Simulation summary

PBE gives CsRbAu2 (R-3m) a mass density of 5.28 g/cm3 and a cohesive energy Ec of 2.18 eV/atom.
HSE06 predicts that ScHS2 (Cmc21) has a calculated Eg (direct) of 2.77 eV.